Computed values

DFT-PBE predicts that Pt4Ge3P [Pm, #6] has a total magnetic moment per atom of 0.0 μB/atom.
DFT-r2SCAN gives hexagonal close-packed strontium a (ρλ)_ab of 35.98 10⁻¹⁶ Ω m² and an out-of-plane (c-axis) ρλ product of 19.82 10⁻¹⁶ Ω m².
r2SCAN+rVV10, for the best-conducting or the mean polarisation predicts that Y2C2Se [C2/m] has a lowest plasmon excitation energy (polarization-averaged or polarized along the best-conducting direction) of 2.67 eV.
r2SCAN+rVV10 gives Cu2ZnSnS4 [I-4] a largest principal effective mass of holes of 0.86 m₀, a vertical energy spacing from the valence band edge to the next band below of 0.07 eV, a minimum energy separation to the next conduction band for states near the CBM of 1.51 eV, a minimum splitting between the top two valence bands near the VBM of 0.00 eV, an average effective mass of the heavier carrier of 0.82 m₀ and an electron vs. hole anisotropy contrast of 1.1.